DFT results

VZnSn$_4$ (space group No. 124)
functional: r2SCAN
log moment slope with log volume: 3.43
hydrostatic bulk modulus: 60.8 GPa

AuGaCl$_5$ (space group No. 15)
functional: r²SCAN+rVV10
field gradient Vzz (Ga): 8.24 ×10²¹ V/m²
field gradient's asymmetry (Ga): 0.96
quadrupole coupling size (Ga): 34.1 MHz
highest NQR line (Ga): 19.5 MHz

NbRhCuIn (space group F-43m)
functional: HSE06
calculated band gap: 0.3 eV

C5H11MnNO6 (space group Cc)
functional: r²SCAN+U+rVV10
electron density of states mass: 9.4 m_e
effective density of conduction states at 300 K: 7.2e+20 per cm³
distance to the next conduction band of its spin: 0.02 eV
hole mass: 30 m_e
hole density of states mass: 20 m_e
effective density of valence states at 300 K: 2.2e+21 per cm³

ZrCu$_2$Zn (space group No. 225)
functional: r2SCAN
phonon energy below which half of the resistivity at 77 K lies: 8.5 meV

Rb$_3$TeF (space group No. 221), +3% isotropic strain within the (001) plane
functional: r2SCAN
lowest optical phonon at the zone centre (negative if imaginary): 41.71 cm⁻¹

Hf$_2$FeGa (space group No. 123)
functional: r2SCAN
electrons per atom (filled shells, Ga 4p): 2.4
band centre from the Fermi level (filled shells, Ga 4p): -3.09 eV

Sr$_2$YBiSe$_5$ (space group No. 12)
functional: r2SCAN
net moment: 0.0 μB/atom

H$_3$O$_2$ (space group No. 15)
functional: r²SCAN+rVV10
highest phonon frequency: 3484 cm-1
highest longitudinal phonon frequency at gamma: 3484 cm-1
mean phonon frequency: 1185 cm-1
Debye temperature of the mean phonon frequency: 2273 K
widest phonon gap: 1226 cm-1
zero point energy: 220.3 meV/atom

FeAlO$_3$ (space group No. 161)
functional: r²SCAN+U
bulk modulus: 231 GPa

Y$_5$Ge$_3$(10$\bar{1}$1) surface (space group No. 193), terminated by a half-occupied layer of Y over Ge
functional: r2SCAN
work function: 3.0 eV

cubic perovskite CsHgF$_3$ (space group No. 221), -1.2% isotropic strain within the (111) plane
functional: LDA
energy relative to the unstrained cell: 1.150 meV/atom
mean in-plane stress, positive in tension: -0.732 GPa